Simulation summary

| formula | space group | case | theory | remark | result |
|---|---|---|---|---|---|
| Cu₂CdSnSe₂S₂ | C2 | self-trapped hole polaron | r²SCAN | no self-trapped carrier was found | E_trap 0.00 eV |
| Ga₄GeSb₂Te | I-42m | self-trapped hole polaron | r²SCAN+rVV10 | no self-trapped carrier was found | E_trap 0.00 eV |
| Sr₂CaP₂ | Ibam | self-trapped hole polaron | r²SCAN+rVV10 | no self-trapped carrier was found | E_trap 0.00 eV |
| CaY₂S₄ | Pnma | self-trapped hole polaron | r²SCAN | no self-trapped carrier was found | E_trap 0.00 eV |
| SrZr(PO₄)₂ | P-1 | self-trapped hole polaron | r²SCAN | - | E_trap 1.15 eV; trap level above the valence band edge 2.64 eV; lattice deformation energy 1.49 eV; hopping activation energy Ea 0.37 eV |
| CuP₁₀ | P-1 | self-trapped hole polaron | r²SCAN+rVV10 | no self-trapped carrier was found | E_trap 0.00 eV |
| C₁₀H₈N₆Se₂Zn | Cmce | self-trapped hole polaron | r²SCAN+rVV10 | - | E_trap 0.58 eV; trap level above the valence band edge 1.52 eV; lattice deformation energy 0.94 eV |
| Bi(HSeO₃)(SeO₃) | Cc | self-trapped electron polaron | r²SCAN+rVV10 | - | E_trap 1.14 eV; energy level below the conduction band minimum 3.22 eV; lattice deformation energy 2.08 eV; hopping activation energy Ea 0.89 eV |